DFT results

| Crystal | Symmetry | System | Functional | Remark | Calculated Eg [eV] | measured |
|---|---|---|---|---|---|---|
| tetragonal SnZrTe₄ | I4̄ | at the lattice parameters of TiSnTe₄ | LMBJ | - | 0.50 | - |
| C3H5NO | P21/c | - | HSE06 | - | 5.23 | - |
| tetragonal YSrNO | P4/mmm | at the lattice parameters of CaYNO | HSE06 | - | 1.03 | - |
| trigonal MoHfSi₂C₄ | P3m1 | - | HSE06 | - | 0.00 | - |
| rhombohedral ordered AlP₀.₄As₀.₄Sb₀.₂ | R3m | - | GGA-PBEsol | - | 0.22 | - |
| tetragonal Cu₄Pd₅ | I4/mmm | +2% biaxial strain parallel to (100) | HSE06 | - | 0.00 | - |
| tetragonal Ag₂YSi₂ | I4/mmm | - | HSE12s | - | 0.00 | - |
| Ag5Te3 | I4/mcm | - | HSE06 | - | 0.00 | - |
| rhombohedral Zr₃SeS₅ | R3 | - | GW (G0W0@r²SCAN) | - | 1.77 | - |
| full-Heusler TiFe₂Ge | - | - | r²SCAN+rVV10 | - | 0.52 | - |
| rock-salt PbSe | Fm-3m | - | HSE06+D3 | without spin-orbit coupling | 0.57 | band gap 0.28 eV (direct) |
| monoclinic Bi₂Pb₃Te₆ | C2/m | - | r²SCANh | - | 1.11 | - |
| orthorhombic PuSc₂MnO₈ | Cmmm | - | HSE06 | - | 1.73 | - |
| monoclinic AlLaBaS₄ | P2₁/m | - | HSE06 | - | 2.61 | - |
| tetragonal VLaNaO₄ | P4/nmm | - | HSE12 | not the ground state | 3.27 | - |
| Li3CeY2Se6 | C2/m | - | HSE06 | - | 2.41 | - |
| rhombohedral AgCa₂LiBr₆ | R3 | uniaxially strained by +4.5% along [11̄00] | mBEEF | - | 4.05 | - |
| monoclinic AgSbS₁₆F₆ | C2/c | external pressure of 0.5 GPa | HSE06+D3(BJ) | - | 3.65 | - |
| tetragonal CrBe₂Te₃ | P4₂/mmc | - | r²SCAN | - | 1.46 | - |
| tetragonal AlIn₂P₂As | I4̄m2 | - | RS-DDH | - | 1.45 | - |
| triclinic RaBi₆O₂₀P₄ | P1̄ | - | r²SCAN | - | 4.07 | - |
| K2RbBiF6 | R3 | +2% biaxial strain in the (11-20) plane | SCAN+rVV10 | - | 5.20 | - |
| cubic InFe₇N₂ | Fm3̄m | (001)-plane biaxial strain: +1.5%, cell clamped out of plane | HISS | - | 0.00 | - |
| Li3NiIn2O6 | C2/m | - | HSE06 | - | 1.97 | - |
| hexagonal KAs₄O₆Br | P6/mmm | at the lattice parameters of KAs₄O₆Cl | vdW-DF3-opt2 | - | 2.96 | - |
| tetragonal Pt₄PdSc₅ | P4/mmm | - | r²SCAN | - | 0.00 | - |
| monoclinic ordered Ag₂ZrSe₁.₅S₁.₅ | Cm | - | PBEsol0+SOC | - | 1.84 | - |
| tetragonal CaGeP₂ | I4̄2d | - | optB88-vdW | - | 0.83 | - |
| trigonal HfSSe | P3m1 | - | r²SCAN+D3(BJ)+SOC | - | 0.29 | - |
| monoclinic Rb₃Y₂As₃O₁₂ | C2/c | - | DD-RSH-CAM with spin-orbit coupling | - | 8.34 | - |
| orthorhombic Cu₂Rh₅ | Immm | - | r²SCAN+D3(BJ)-ATM | - | 0.00 | - |
| rhombohedral Hf₃TeSe₈ | R3̄m | - | HSE06 | - | 1.58 | - |